DFT results

Crystal & Symmetry & System & Theory & Remark & Result & experimental value \\
\hline
IrZrScMg & F$\bar{4}$3m & - & SevenNet-l3i5+D3(BJ) (machine-learned potential) & - & atomic volume 18.3 A^3/atom & - \\
Ga$_2$Pt$_2$ScLa & P$\bar{3}$m1 & - & DFT-r2SCAN & - & density of states at the Fermi energy 0.56 per eV per atom & - \\
ordered AlSb$_{0.25}$As$_{0.75}$ & P$\bar{4}$3m & Vac$_{As}$, in the growth that favours it most & r2SCAN+rVV10 with HSE06 band edges & - & formation energy E$_f$ of the defect with charge +3 for a Fermi level at the top of the valence band 1.99 eV; formation energy E$_f$ of the defect with charge +2 for a Fermi level at the top of the valence band 2.15 eV; formation energy E$_f$ of the defect with charge +1 for a Fermi level at the top of the valence band 1.98 eV; formation energy E$_f$ of the defect with charge 0 for a Fermi level at the top of the valence band 2.75 eV; formation energy E$_f$ of the defect with charge -1 for a Fermi level at the top of the valence band 3.26 eV & - \\
PbNiCu$_2$O$_4$ & P2/m & - & DFT-r2SCAN & not the ground state & largest single-site spin moment (m$_{max}$) 1.656 μ_B & - \\
beryllium hypophosphite & P4$_1$2$_1$2 & self-trapped electron & r2SCAN+rVV10 & - & hopping barrier 0.53 eV & - \\
Ba$_2$SiSb$_4$ & C2/m & - & DFT-HSE06 & - & computed direct band gap 0.14 eV & - \\
C$_4$H$_8$N$_3$O$_4$As & P1 & - & DFT-r2SCAN & - & computed E$_{gap}$ 3.76 eV & - \\
ScIr2NiB & P4/mmm & - & DFT-HSE06 & - & atomic volume 13.1 A^3/atom & - \\
double perovskite UZnSr$_2$O$_6$ & - & - & DFT-r2SCAN & - & ν of the strongest IR band 537 cm-1; I$_{IR}$ of the strongest band 1332 km/mol; sum of infrared (IR) band intensities 7663 km/mol; highest polar LO phonon frequency 674 cm-1 & - \\
Zn$_2$MgCaSe$_4$ & P1 & - & MACE-MPA-0 (machine-learned potential) & - & G$_{VRH}$ 10.85 GPa; Hill-averaged Young's modulus 29.15 GPa; maximum zone-centre vibrational frequency of the computational cell 269.0 cm-1; relative energy vs. Amm2 ordering -8.087 meV per atom; isotropic Poisson ratio (VRH) 0.344; polycrystalline longitudinal elastic wave velocity v$_l$ 3.456 km/s & - \\
ammonia & P2$_1$3 & - & r2SCAN+rVV10 & - & energy above the convex hull 0.0 meV per atom; cohesive energy of the solid 3.32 eV/atom; mass density 0.97 g/cm3 & density 0.817 g/cm³ (solid, 194 K) \\
orthorhombic SSeTeZn$_3$ & Imm2 & - & DFT-PBEsol & - & effective mass of electrons 0.11 m_0 & - \\
double perovskite Ca$_2$LuNbO$_6$ & - & - & DFT-r2SCAN & - & rms displacement u$_{rms}$ of Ca along [100] at T = 298 K 0.085 Å; RMS atomic displacement (Ca, b axis, 298 K) 0.080 Å; rms displacement of Ca along c at 298 K 0.091 Å; rms displacement u$_{rms}$ of Lu along [100] at T = 298 K 0.064 Å; RMS atomic displacement (Lu, b axis, 298 K) 0.061 Å; rms displacement of Lu along c at 298 K 0.065 Å & - \\
CuTaSe3 & Pnma & - & DFT-r2SCAN & - & atomic volume 22.5 A^3/atom & - \\
C$_{17}$H$_{14}$CoN$_2$O$_4$ & P$\bar{1}$ & - & r2SCAN+rVV10 & - & K/μ 2.96; longitudinal sound velocity 4.00 km/s; transverse wave speed c$_T$ 1.93 km/s; v$_m$ 2.17 km/s; θ$_D$ 311 K; minimum lattice thermal conductivity 1.0 W/(m K) & - \\
AgRh$_2$Si & P4/mmm & - & DFT-r2SCAN & - & density of states at the Fermi energy 0.46 per eV per atom & - \\
hcp argon & - & - & r2SCAN+D3(BJ) & doubtful: two programs disagree under rVV10 & atomic volume 37.1 A^3/atom & - \\
erbium oxyhydroxide & P2$_1$/m & - & DFT-r2SCAN & - & elastic tensor component C$_{44}$ 50.8 GPa; elastic tensor component C$_{55}$ 64.0 GPa; elastic tensor component C$_{66}$ 94.0 GPa; elastic tensor component C$_{15}$ 6.3 GPa; elastic tensor component C$_{25}$ 11.2 GPa; elastic tensor component C$_{35}$ -11.1 GPa & - \\
ordered CrCo$_4$In$_{2.5}$Ga$_{0.5}$ & I4/mmm & - & SevenNet-0 (machine-learned potential) & doubtful: it relaxed to a cell whose proportions differ from the given one's by over 8%; without LO-TO splitting & top zone-centre optical mode 244 cm-1 & - \\
Cu$_2$CsH$_3$ & Cmcm & - & DFT-r2SCAN & - & computed direct band gap 1.86 eV & - \\
4H-silicon carbide & - & S$_{C}$-C$_{i}$ complex & DFT-HSE06 & S_C–C_i(+3) is lower with its parts further apart; the host may rearrange around S_C–C_i(+3) & M$_{tot}$ (q = +3) 1 μ_B & - \\
Cu$_2$Ni$_5$Mo & I4/mmm & - & DFT-r2SCAN & - & plasma frequency ω$_p$ 3.36 eV; rms electron group velocity at E$_F$ 2.21 ×10⁵ m/s; product of resistivity and mean free path 11.2 ×10⁻¹⁶ Ω m²; minimum unscreened plasma frequency 3.28 eV; ħω_p (max) 3.40 eV; ρ × λ (best axis) 11.0 ×10⁻¹⁶ Ω m² & - \\
ordered Cs$_{0.25}$Rb$_{0.75}$Au & R$\bar{3}$m & - & r2SCAN shifted to the HSE06 gap + SOC & - & RI at 589 nm (polarization ⊥ c) 3.25; real part of the refractive index for E ∥ c at 589 nm 3.24 & - \\
amorphous SiO$_2$-B$_2$O$_3$-Al$_2$O$_3$ (28.7 mol% B$_2$O$_3$ and 4.7 mol% Al$_2$O$_3$, balance SiO$_2$) & - & - & r2SCAN with HSE06's shift & a learned potential made the glass & computed Tauc bandgap E$_g$ 7.91 eV; index of refraction at 633 nm 1.451 & - \\